First-principles data

Compound, Symmetry, System, Functional, Remark, Result
Rh2SrO4, Pnma, -, r2SCAN, -, bulk over shear modulus 2.20; longitudinal sound speed 6.45 km/s; transverse sound speed 3.43 km/s; mean sound speed 3.84 km/s; Debye temperature 506 K; minimum lattice thermal conductivity 1.5 W/(m K)
InIrMg, P4_2/mmc, -, r2SCAN, -, permittivity at 633 nm (ε1) -2.8; permittivity at 633 nm (ε2) 5.5
CuMgO2, Cmme, -, r2SCAN, -, "rms displacement at 298 K (Cu, a) 0.068 Å; rms displacement at 298 K (Cu, b) 0.059 Å; rms displacement at 298 K (Cu, c) 0.072 Å; rms displacement at 298 K (Mg, a) 0.071 Å; rms displacement at 298 K (Mg, b) 0.066 Å; rms displacement at 298 K (Mg, c) 0.072 Å"
benitoite-type MgKP3O9, -, -, r2SCAN, -, bulk modulus 64 GPa
ordered Ge0.5Si0.5O2, Cmmm, -, rigid-ion Morse (force field), -, lowest optical phonon at the zone centre (negative if imaginary) 189.2 cm⁻¹
pyrite-type magnesium ditelluride, Pa-3, mobile electrons, r2SCAN + spin-orbit coupling, "The undoped crystal's own electrons and holes change the coefficient by 10 μV/K or more up to 10¹⁸ per cm³ at 900 K, and the second set's often at heavier doping and lower temperature too. Those values hang on the gap, and on giving electrons and holes the same relaxation time. r2SCAN usually makes a gap too narrow. HSE06 gives these bands a gap of 1.73 eV", Seebeck coefficient at 900 K (doping 1e+18 per cm³) -660 μV/K; Seebeck coefficient at 900 K (doping 1e+19 per cm³) -485 μV/K; Seebeck coefficient at 900 K (doping 1e+20 per cm³) -301 μV/K; Seebeck coefficient at 900 K (doping 1e+21 per cm³) -166 μV/K
ordered RbGeP0.5As0.5, P3m1, -, HSE12s, -, calculated smallest direct gap 0.961 eV
double perovskite AlSr2SbO6, -, -, HSE06, -, electronic permittivity 3.55; refractive index 1.88; birefringence 0.000; reflectance below the gap 0.094; electronic polarisability 12.9 Å³ per formula unit
double perovskite LuBa2SbO6, -, 300 K, r2SCAN, -, frequency below which heat is carried in 100 nm grains (50%) 119 cm-1; frequency below which heat is carried in 100 nm grains (90%) 214 cm-1
AlB2-type TaB2, P6/mmm, +1.2% biaxial strain in the (10-10) plane, r2SCAN, -, "density of states within about 0.2 eV of the Fermi level 0.344 states/eV per atom; mean Fermi velocity 8.742 10⁵ m/s; energy relative to the unstrained cell 5.256 meV/atom; mean in-plane stress, positive in tension 7.683 GPa"
Bi3GaHf2, P-4m2, -, r2SCAN, -, mean Bader basin volume (Hf) 16.7 Å³; mean Bader basin volume (Ga) 20.1 Å³; mean Bader basin volume (Bi) 30.3 Å³
Er2SrSe4, Pnma, -, r2SCAN+rVV10, -, elastic constant (C44) 39.0 GPa; elastic constant (C55) 24.3 GPa; elastic constant (C66) 29.1 GPa
beta-sodium disulphide, P6_3/mmc, -, r2SCAN shifted to the HSE06 gap, -, calculated onset above band gap 0.03 eV; onset of direct absorption at 10 per μm 3.82 eV; direct absorption at 589 nm 0.00 per μm; efficiency of an ideal solar cell 0.5 μm thick by direct absorption 14.4 %
Mo2SnSe4Te2, Cm, -, HISS, -, calculated band gap 0.00 eV
Mg2Pt3Al2, R-3m, -, r2SCAN, -, plasma frequency 5.37 eV; rms Fermi velocity 9.44 ×10⁵ m/s; resistivity times mean free path 16.7 ×10⁻¹⁶ Ω m²; lowest plasma frequency 1.85 eV; highest plasma frequency 6.45 eV; resistivity times mean free path along best axis 11.7 ×10⁻¹⁶ Ω m²
(0001) RuMo5 surface, P-3m1, -, r2SCAN+rVV10, -, surface energy 3.16 J/m2